Compound & Space group & Functional & Absorption of a small sphere in water (400 to 700 nm) [μm²/μm³] & Absorption of a small sphere in water (700 to 1350 nm) [μm²/μm³] \\
\hline
Ge₂Ni₅Sc & No. 71 & r2SCAN & 20 & 4.0 \\
SbTe & No. 44 & r2SCAN+rVV10 & 9.4 & 2.3 \\
HoPtSn & No. 189 & r2SCAN & 13 & 3.0 \\
In₆PdSb₂ & No. 189 & r2SCAN+rVV10 & 9.4 & 2.3 \\
GeNi₂Y & No. 166 & r2SCAN & 27 & 6.7 \\
NaCl-type STm & - & r2SCAN & 71 & 1.6 \\
GaNiSc₄ & No. 11 & r2SCAN & 17 & 5.6 \\
AuPd₅Sn₄ & No. 71 & r2SCAN & 21 & 4.2 \\